Task: estimate the r2SCAN meta-GGA result for Ta2Cr3Si (P63/mmc).
Answer: volume of the unit cell (Z = 2) 162.8 Å³ and volume per atom 13.57 Å³

Task: estimate the DFT (PBE) result for CoMnO2 (R-3m).
Answer: volume of the unit cell (hexagonal axes) 122.5 Å³ and number of atoms in the cell 12

Q: What does r2SCAN+rVV10 give for Cd4SSeTe2 (Pmm2) (remark: doubtful: two programs disagree under rVV10)?
A: The volume of the conventional unit cell is 203.6 Å³, the number of formula units Z is 1 and the volume per atom is 25.45 Å³.

Task: estimate the r2SCAN+U result for CsCrO2 (Pna21).
Answer: unit cell volume 297.8 Å³ and number of atoms in the cell 16

Q: What does r2SCAN meta-GGA give for Sr2LuRuO6 (P4/mmm) (remark: not the ground state)?
A: The volume of the conventional unit cell (Z = 1) is 137.6 Å³.

Task: estimate the PET-OMat-S (machine-learned potential) result for Pb2MoWO8 (I-4).
Answer: cell volume V 375.4 Å³ and number of formula units Z 2

Q: What does r2SCAN-L give for TlZnRhI6 (P312)?
A: The unit cell volume is 341.0 Å³ and the number of atoms in the cell is 9.

Q: What does PBE+U give for Tl3V2CrO6 (C2/m)?
A: The unit cell volume (Z = 2) is 375.1 Å³ and the volume per atom is 15.63 Å³.

Q: What does r2SCAN meta-GGA give for TiRh2Al8 (Immm)?
A: The unit-cell volume (Z = 2) is 336.6 Å³ and the volume per atom is 15.30 Å³.

Task: estimate the r2SCAN+rVV10 result for Cr2S2ICl (Pmm2).
Answer: unit-cell volume 136.7 Å³, number of formula units Z 1 and volume per atom 22.78 Å³

Task: estimate the PBE0 result for Ag2Cu2TiS4 (I-42m).
Answer: cell volume (Z = 2) 365.4 Å³ and volume per atom 20.30 Å³

Task: estimate the PET-OMat-S (machine-learned potential) result for AlCu3 (P4/mmm).
Answer: volume of the unit cell 49.67 Å³ and number of atoms in the cell 4

Q: What does DFT (PBEsol) give for InGaAl3As5 (Cm)?
A: The conventional cell volume is 476.7 Å³ and the number of formula units Z is 2.

Task: estimate the r2SCAN meta-GGA result for MoAl3 (Fmmm).
Answer: cell volume V 238.3 Å³ and number of atoms in the cell 16

Q: What does r2SCAN+rVV10 give for Cs5In(P2Se6)2 (P42/m)?
A: The unit-cell volume is 1441 Å³, the number of atoms in the cell is 44 and the volume per atom is 32.75 Å³.

Task: estimate the r2SCAN meta-GGA result for Mo4CoB3 (I4/mcm).
Answer: unit-cell volume (32 atoms) 350.1 Å³

Q: What does DFT (PBEsol) give for Fr2KYBr6 (Fm-3m)?
A: The cell volume V (40 atoms) is 1588 Å³.

Q: What does GFN1-xTB (tight binding) give for MoRh9 (P-6m2)?
A: The unit cell volume is 148.8 Å³, the number of atoms in the cell is 10 and the volume per atom is 14.88 Å³.

Q: What does r2SCAN+rVV10 give for Ag2CdSiS4 (I-4)?
A: The cell volume is 351.7 Å³, the number of atoms in the cell is 16 and the volume per atom is 21.98 Å³.

Q: What does MACE-MPA-0+D3(BJ) (machine-learned potential) give for Mg2Cd2CaZnO6 (Cm)?
A: The unit cell volume is 342.0 Å³ and the number of formula units Z is 2.

Task: estimate the PET-OMat-S (machine-learned potential) result for Ca3Hf2TaN6 (C2/m).
Answer: cell volume 307.0 Å³, number of atoms in the cell 24 and volume per atom 12.79 Å³

Q: What does MACE-MPA-0 (machine-learned potential) give for rock-salt CaSe (Fm-3m)?
A: The unit cell volume is 213.2 Å³ and the number of formula units Z is 4.

Task: estimate the DFT (PBEsol) result for ZnGaAlO4 (Imma).
Answer: unit cell volume 278.4 Å³ and number of atoms in the cell 28

Task: estimate the DFT (PBEsol) result for chalcopyrite-type BeSiP2.
Answer: volume of the unit cell 263.6 Å³ and number of formula units Z 4